compound & space group & system & functional & Sommerfeld parameter γ [mJ/(mol K²)] \\
\hline
trigonal titanium oxide (Ti6O) & P-31m & under uniaxial strain of -1% in the [11-20] direction & PBEsol+DMFT & 13.811 \\